Formula	Space group	Method	Result
Mg2Zn5STe6	Cm	HSE06	unit cell volume (28 atoms) 804.8 Å³
Ca3NSb	Pm-3m	r2SCAN	unit cell volume (Z = 1) 114.8 Å³
AgCuAl4	Cmmm	PBEsol	unit cell volume 208.8 Å³; number of formula units Z 2
Cs3TaNb2O6F6	Pc	r2SCAN	unit cell volume 609.8 Å³; number of atoms in the cell 36; volume per atom 16.94 Å³